When NaAgSe2 in C2/m is calculated with r2SCAN+rVV10, the density is 4.73 g/cm³, the energy above competing phases is 94 meV/atom, the cohesive energy is 2.89 eV/atom and the states at Fermi level is 0.16 per eV per atom. We ran r2SCAN+U on Sr3Fe2IrO9 in C2/m and found that its density is 6.45 g/cm³. When AlSF in P42/mmc, tetragonal is calculated with GGA-PBEsol, the density is 3.07 g/cm³ and the energy above competing phases is 27 meV/atom. We ran r²SCAN on AgAlO2 in P63/mmc and found that its density is 6.29 g/cm³, its energy above competing phases is -59 meV/atom and its cohesive energy is 5.22 eV/atom. When Ba2CaPdO6 in Fm-3m, cubic is calculated with r²SCAN, the density is 5.87 g/cm³. We ran r²SCAN on pyrochlore-type scandium disilicate and found that its density is 4.28 g/cm³, its energy above competing phases is 68 meV/atom and its cohesive energy is 6.76 eV/atom. In experiments on Sc2Si2O7 (Fd-3m), the density is 4.28 g/cm³ (pyrochlore). We ran r2SCAN+rVV10 on non-crystalline Ge35As26Se39 (at.%) (remark: a learned potential made the glass) and found that its density is 4.670 g/cm³, its Young's modulus is 27.162 GPa, its mean coordination is 2.953, its mean bond length is 2.456 Å and its formation energy is -0.064 eV/atom. When NaSr4GdYAl(BO3)6 in P1, triclinic is calculated with r²SCAN, the density is 4.40 g/cm³, the energy above competing phases is 15 meV/atom and the cohesive energy is 6.48 eV/atom. When SrCaMgTe3 in C2/c, monoclinic is calculated with HSE, the density is 4.620 g/cm³, the mean distance to the nearest neighbour is 3.077 Å, the lattice constant a is 7.817 Å, the lattice constant b is 13.44 Å, the lattice constant c is 7.811 Å and the β of the conventional cell is 110.4 °. We ran r2SCAN+rVV10 on Na3Nb2VTe6 in P63/mcm, hexagonal and found that its density is 5.84 g/cm³ and its cohesive energy is 3.80 eV/atom. When PdV2S6 in C2/m, monoclinic is calculated with r2SCAN+rVV10, the density is 4.21 g/cm³, the energy above competing phases is 70 meV/atom, the cohesive energy is 4.39 eV/atom and the states at Fermi level is 0.15 per eV per atom. When non-crystalline Ga8Si13Te28.4Se50.6 (at.%) is calculated with a learned potential, the density is 4.357 g/cm³, the number density is 30.708 atoms/nm³ and the mean coordination is 2.488. When CuAg2O in C2/m, monoclinic is calculated with r²SCAN, the density is 8.937 g/cm³, the mean distance to the nearest neighbour is 2.166 Å, the lattice constant a is 4.939 Å, the lattice constant b is 9.300 Å, the lattice constant c is 4.822 Å and the β of the conventional cell is 97.81 °. We ran r²SCAN on Sr5O3 in Cmcm, orthorhombic and found that its density is 3.94 g/cm³, its energy above competing phases is 216 meV/atom and its cohesive energy is 4.20 eV/atom. When V2CoH6 in I4/mmm, tetragonal is calculated with r²SCAN, the density is 4.90 g/cm³, the energy above competing phases is 50 meV/atom, the cohesive energy is 3.26 eV/atom and the states at Fermi level is 0.31 per eV per atom. When MnNiGa2 in P4/mmm, tetragonal is calculated with r²SCAN, the density is 8.13 g/cm³.